Calculated properties

We ran r²SCAN+rVV10 on C12H11ClN4O2Pd (C2/m) and found that its distance between the nearest carbon and hydrogen atoms is 1.08 angstrom, its distance between the nearest oxygen and hydrogen atoms is 1.20 angstrom, its distance between the nearest carbon and nitrogen atoms is 1.30 angstrom, its distance between the nearest palladium and nitrogen atoms is 1.99 angstrom and its distance between the nearest hydrogen and chlorine atoms is 2.75 angstrom. When hexagonal barium vanadium sulfide is calculated with r2SCAN, the distance between the nearest vanadium and sulfur atoms is 2.38 angstrom and the distance between the nearest barium and sulfur atoms is 3.35 angstrom. We ran r2SCAN on YZr (Pbcm) and found that its closest Zr–Zr contact distance is 3.08 angstrom and its distance between the nearest yttrium and zirconium atoms is 3.21 angstrom. We ran r2SCAN on ScMnNiP2 (I-4m2) and found that its closest P–P contact distance is 2.24 angstrom, its distance between the nearest manganese and phosphorus atoms is 2.28 angstrom, its distance between the nearest nickel and phosphorus atoms is 2.28 angstrom and its distance between the nearest scandium and phosphorus atoms is 2.87 angstrom. When V2Pd9In (P4/mmm) is calculated with r2SCAN, the distance between the nearest vanadium and palladium atoms is 2.68 angstrom, the closest Pd–Pd contact distance is 2.73 angstrom and the distance between the nearest palladium and indium atoms is 2.76 angstrom. We ran r2SCAN on Nb6VRu5 (Cmmm) and found that its distance between the nearest niobium and vanadium atoms is 2.67 angstrom and its distance between the nearest niobium and ruthenium atoms is 2.70 angstrom. We ran r2SCAN on Na9Sn4 (P6_3/mmc) and found that its closest Sn–Sn contact distance is 2.81 angstrom, its distance between the nearest sodium and tin atoms is 3.14 angstrom and its closest Na–Na contact distance is 3.19 angstrom. When Ti3FeRh2 (Cmmm) is calculated with r2SCAN, the distance between the nearest titanium and iron atoms is 2.57 angstrom and the distance between the nearest titanium and rhodium atoms is 2.65 angstrom. When KNpCl6 (R-3) is calculated with r²SCAN+rVV10, the distance between the nearest neptunium and chlorine atoms is 2.52 angstrom and the distance between the nearest potassium and chlorine atoms is 3.49 angstrom. We ran r²SCAN+rVV10 on Rb2RhS2 (Immm) and found that its distance between the nearest rhodium and sulfur atoms is 2.35 angstrom and its distance between the nearest rubidium and sulfur atoms is 3.35 angstrom. When C18H13BrSe (P-1) is calculated with r²SCAN+rVV10, the distance between the nearest carbon and hydrogen atoms is 1.08 angstrom, the closest C–C contact distance is 1.37 angstrom, the distance between the nearest carbon and bromine atoms is 1.91 angstrom and the distance between the nearest carbon and selenium atoms is 1.93 angstrom. We ran r²SCAN+rVV10 on MnGaAlSe4 (I-4) and found that its distance between the nearest aluminum and selenium atoms is 2.40 angstrom, its distance between the nearest gallium and selenium atoms is 2.42 angstrom and its distance between the nearest manganese and selenium atoms is 2.53 angstrom. When SrRh2B2N (I4/mmm) is calculated with r2SCAN, the distance between the nearest boron and nitrogen atoms is 1.43 angstrom, the distance between the nearest rhodium and boron atoms is 2.22 angstrom and the distance between the nearest strontium and nitrogen atoms is 2.72 angstrom. When K2HI (Pnma) is calculated with r²SCAN+rVV10, the distance between the nearest potassium and hydrogen atoms is 2.69 angstrom and the distance between the nearest potassium and iodine atoms is 3.49 angstrom. When Co6GeSi (P4/mmm) is calculated with r2SCAN, the closest Co–Co contact distance is 2.40 angstrom, the distance between the nearest cobalt and silicon atoms is 2.40 angstrom and the distance between the nearest cobalt and germanium atoms is 2.45 angstrom. We ran r2SCAN on Mg8Pt2Ga (C2/m) and found that its distance between the nearest magnesium and platinum atoms is 2.66 angstrom and its distance between the nearest magnesium and gallium atoms is 2.76 angstrom. When YHf2NiCu2Al3 (Amm2) is calculated with r2SCAN, the distance between the nearest copper and aluminum atoms is 2.46 angstrom, the distance between the nearest nickel and aluminum atoms is 2.48 angstrom, the distance between the nearest hafnium and nickel atoms is 2.64 angstrom and the distance between the nearest yttrium and nickel atoms is 2.81 angstrom. When ZnVSi2O6 (C2/c) is calculated with r²SCAN+U, the distance between the nearest silicon and oxygen atoms is 1.61 angstrom, the distance between the nearest zinc and oxygen atoms is 1.92 angstrom and the distance between the nearest vanadium and oxygen atoms is 2.12 angstrom. We ran r²SCAN+rVV10 on Tl3Sm2DyS6 (C2/m) and found that its distance between the nearest dysprosium and sulfur atoms is 2.75 angstrom, its distance between the nearest samarium and sulfur atoms is 2.80 angstrom and its distance between the nearest thallium and sulfur atoms is 3.21 angstrom. We ran r2SCAN on Hf2ZrTiN (P4/mmm) and found that its distance between the nearest titanium and nitrogen atoms is 2.09 angstrom, its distance between the nearest hafnium and nitrogen atoms is 2.27 angstrom and its distance between the nearest hafnium and zirconium atoms is 3.09 angstrom. When Ba2Au15In2 (R-3m) is calculated with r2SCAN, the closest Au–Au contact distance is 2.83 angstrom, the closest In–In contact distance is 2.85 angstrom and the distance between the nearest barium and gold atoms is 3.40 angstrom. When K3CrW2O9 (P-3m1) is calculated with r²SCAN+U, the distance between the nearest tungsten and oxygen atoms is 1.86 angstrom, the distance between the nearest chromium and oxygen atoms is 2.00 angstrom and the distance between the nearest potassium and oxygen atoms is 2.76 angstrom. When Ti12Zn3Sn (Pmmm) is calculated with r2SCAN, the closest Ti–Ti contact distance is 2.47 angstrom, the distance between the nearest titanium and zinc atoms is 2.80 angstrom and the distance between the nearest titanium and tin atoms is 2.87 angstrom. When MgAu2Sn (Cmcm) is calculated with r2SCAN, the distance between the nearest magnesium and gold atoms is 2.81 angstrom and the distance between the nearest gold and tin atoms is 2.85 angstrom. We ran r2SCAN on armstrongite (CaZrSi6O15·2H2O) and found that its distance between the nearest hydrogen and oxygen atoms is 0.97 angstrom, its distance between the nearest silicon and oxygen atoms is 1.58 angstrom, its distance between the nearest zirconium and oxygen atoms is 2.04 angstrom and its distance between the nearest calcium and oxygen atoms is 2.34 angstrom. When Ba2Sr5Bi3O2 (I4/mmm) is calculated with r²SCAN+rVV10, the distance between the nearest strontium and oxygen atoms is 2.47 angstrom, the distance between the nearest strontium and bismuth atoms is 3.43 angstrom and the distance between the nearest barium and oxygen atoms is 3.46 angstrom. When TiNb4B6 (Cmmm) is calculated with r2SCAN, the closest B–B contact distance is 1.74 angstrom, the distance between the nearest niobium and boron atoms is 2.36 angstrom and the distance between the nearest titanium and boron atoms is 2.43 angstrom. When HfZrCuIn (P4mm) is calculated with r2SCAN, the distance between the nearest hafnium and copper atoms is 2.78 angstrom, the distance between the nearest zirconium and copper atoms is 2.85 angstrom and the closest In–In contact distance is 3.11 angstrom. When Ba3LaO4 (C2/m) is calculated with r2SCAN, the distance between the nearest lanthanum and oxygen atoms is 2.50 angstrom and the distance between the nearest barium and oxygen atoms is 2.69 angstrom. We ran r²SCAN+rVV10 on Y8C3S (R-3m) and found that its distance between the nearest yttrium and carbon atoms is 2.48 angstrom and its distance between the nearest yttrium and sulfur atoms is 2.67 angstrom. When Mn3B7O13F boracite is calculated with r²SCAN+U, the distance between the nearest boron and oxygen atoms is 1.37 angstrom, the distance between the nearest manganese and oxygen atoms is 2.12 angstrom and the distance between the nearest manganese and fluorine atoms is 2.17 angstrom. We ran r2SCAN on La2WCrC3 (Cm) and found that its distance between the nearest chromium and carbon atoms is 1.95 angstrom, its distance between the nearest tungsten and carbon atoms is 2.06 angstrom and its distance between the nearest lanthanum and carbon atoms is 2.51 angstrom.